Calculated properties

Task: estimate the r²SCAN result for Zr2Ni2GaSb (space group I-42d) (remark: without LO-TO splitting).
Answer: highest Γ-point phonon frequency 252 cm-1

Q: What does HISS give for Ti2Ir2CoCuAl2 (space group P-4m2) (spins parallel)?
A: The theoretical electronic band gap is 0.00 eV.

Q: What does r2SCAN+rVV10 give for the orthorhombic Ag5SbS4(010)/orthorhombic CsPbBr3(010) interface?
A: The W_sep is 0.430 J/m², the shortest nearest-neighbour distance across the interface is 2.75 Å and the interface dipole Δ is 0.396 eV.

Q: What does r2SCAN+U give for Cu12Mo3O16(SO4)5 (space group Pm)?
A: The formation energy is -1.32 eV per atom.